Computed values

rev-vdW-DF2 predicts that AlSc3N (P63/mmc) has a unit cell volume of 175.1 Å³ and a number of atoms in the cell of 10.